crystal & space group & theory & remark & E$_f$ [eV per atom] \\
\hline
Hf15 Ir1 Nb1 O48 Ti7 & Cmm2, no. 35 & r²SCANh & - & -3.5 \\
GaAl3P3Sb & R3m & LDA & doubtful: it includes the strain energy of another functional's geometry & -0.4 \\